A (110) slab of B2 MgAg (top layer MgAg, then MgAg) was studied in r2SCAN, where its electron work function equals 4.1 eV.
In the lab, unstrained ZnSiP2 (I-42d) shows an electron mass of 0.11 m_e. Within PBEsol, ZnSiP₂ (Aem2) (on the lattice of ZnGeP2) (remark: doubtful: the gap is so narrow that the bands may be inverted) is found to have an electron effective mass of 0.29 m0.
TiNiSi-type LaPtSn (Pnma) was studied in r2SCAN, where its stiffness matrix element C11 equals 142 GPa, its stiffness matrix element C12 equals 56.3 GPa, its stiffness matrix element C13 equals 70.7 GPa, its stiffness matrix element C22 equals 160 GPa, its stiffness matrix element C23 equals 97.8 GPa and its stiffness matrix element C33 equals 145 GPa.
Sr₅OS₄ (I4) was studied in r2SCAN+rVV10 and r2SCAN, where its strongest IR peak position equals 189 1/cm, its IR intensity of the most intense mode equals 936 km/mol, its total infrared intensity equals 4038 km/mol and its wavenumber of the highest-lying longitudinal polar phonon equals 335 1/cm.
Within r2SCAN+SOC, Fr2MnCl6 (Fm-3m) (remark: doubtful) is found to have an electron effective mass of 1.35 m0.
Within HSE06, LiPb₂NiO₆ (lithium lead nickel oxide) (P1) is found to have a magnitude of the largest Ni magnetic moment within atomic spheres of 0.88 μ_B.
NbRh2Hg (I4/mmm) (+1% biaxial strain in the (001) plane) was studied in PBEsol, where its mean atomic volume equals 16 Å^3/atom.
Within r2SCAN+U, MnScInF6 (P312) is found to have a net magnetic moment μ of 0.6 μB/atom.
Within r2SCAN+rVV10, a (112̄0) slab of Cu₃Se₄ (copper selenide) (R3̄m) is found to have an E_surf of 0.5 J/m².
Sb₂OS₂ (C2/m) was studied in r2SCAN+rVV10, where its electron m* at 2° relative to the a axis equals 0.18 m0, its effective electron mass in the b direction equals 1.9 m0 and its m_e* at 2° from the ab-plane normal equals 9.3 m0.
Within r2SCAN+rVV10, LiTl₂TbCl₆ (lithium thallium terbium chloride) (P2₁/c) is found to have an energy offset between the first and second valence bands of 0.00 eV.
tetragonal niobium phosphide (101)/monoclinic lead sesquioxide (101̄) was studied in r2SCAN+rVV10, where its shortest interatomic distance across the interface equals 1.58 Å and its interface dipole equals -0.221 eV.
H on O's site in amorphous GeO2 (mean over sites) was studied in HSE06 (remark: this method missed its lab check; a learned potential made the glass), where its ε_vert(0→+1) − E_VBM equals 1.29 eV, its vertical charge transition level below the CBM, charge 0 to +1 equals 3.93 eV, its ε_vert(-1→0) − E_VBM equals 2.59 eV and its vertical charge transition level below the CBM, charge -1 to 0 equals 2.65 eV.
ZnNiCr4O8 (Cm) was studied in r2SCAN+U shifted to the HSE06 gap, where its refractive index n along [010] at λ = 589 nm equals 2.14, its principal refractive index at 589 nm (14° from a) equals 2.15 and its n (λ = 589 nm, E at 21° to c) equals 2.16.
Within r2SCAN, Hf₃Zr₇Ga₃Sb₃ (hafnium zirconium gallium antimonide) (P6̄2m) is found to have an intraband plasma frequency of 2.36 eV, a Fermi-surface rms average of v_F of 3.17 ×10⁵ m/s, a bulk resistivity × electron mean free path of 29.7 ×10⁻¹⁶ Ω m², a lowest plasma frequency ω_p of 2.08 eV, a Drude plasma energy (maximum over directions) of 2.84 eV and a resistivity–mean free path product along the best axis of 22.5 ×10⁻¹⁶ Ω m².
Within rev-vdW-DF2, the Mg-Rh-In compound MgRh₂In (P4/mmm) is found to have a mean atomic volume of 16 Å^3/atom.
Zr3SnO8 (P-43m) was studied in r2SCAN, where its optical dielectric constant equals 5.00, its phonon contribution to the static permittivity equals 30.3, its refractive index equals 2.24, its birefringence δ equals 0.000, its below-bandgap Fresnel reflectance equals 0.146 and its electronic polarizability equals 18.4 Å³ per formula unit.
ScTiCo4 (F-43m) was studied in SCAN+rVV10, where its electronic density of states near the Fermi level (within about 0.2 eV) equals 1.030 states/eV per atom.
Within r2SCAN with HSE06 band edges, C on N's site in Y4N2S3 (Pnnm) (in the growth that favours it most) is found to have a defect formation energy at the valence band maximum (q = +3) of -2.12 eV and a defect formation energy at the valence band maximum (q = -1) of 3.79 eV.
a-Ge₀.₁₈Sb₀.₂₂S₀.₆ was studied in a learned potential, where its mass density ρ_m equals 3.479 g/cm³, its number density (ρ_N) equals 35.453 atoms/nm³ and its mean coordination number (MCN) equals 2.624.
The (11-28) surface of Cs2ZnPb (P63/mmc) was studied in r2SCAN (remark: perhaps lowered by a distortion), where its E_surf equals 0.2 J/m².
Within r2SCAN, the Pr-Mn-Sn compound PrMn₆Sn₆ (Immm) (remark: 4f levels left out) is found to have an electronic density of states N(E_F) with SO coupling of 0.61 per eV per atom.
Within r2SCAN, AgRhAsO6 (P-31c) is found to have an average net Bader charge per Ag atom of 1.17 e, an average net Bader charge per Rh atom of 1.79 e, an average net Bader charge per As atom of 2.81 e and an average net Bader charge per O atom of -0.96 e.
A (001) slab of La₄ThSb₅ (lanthanum thorium antimonide) (I4/m) was studied in r2SCAN, where its electron work function equals 3.5 eV.